DFT results

| compound | space group | theory | result |
|---|---|---|---|
| orthorhombic tantalum tungsten molybdenum boride TaW₂MoB₄ | Pmm2 | r²SCAN | E_above_hull 13 meV/atom; cohesive energy 7.32 eV/atom; N(EF) 0.33 per eV per atom; γ_bare 6.16 mJ/(mol K²); volumetric mass density 13.55 g/cm3; ΔEf with SOC -0.527 eV/atom |
| NiO2 | Fm-3m | PBEsol+DMFT | γ 8.181 mJ/(mol K²) |
| monoclinic intermetallic ScCo₂Cd | C2/m | PBEsol+DMFT | γ 20.084 mJ/(mol K²) |
| orthorhombic intermetallic HfRuSn | Pnma | r²SCAN | E_above_hull 137 meV/atom; cohesive energy 5.76 eV/atom; N(EF) 0.19 per eV per atom; γ_bare 1.32 mJ/(mol K²); volumetric mass density 11.52 g/cm3; ΔEf with SOC -0.450 eV/atom |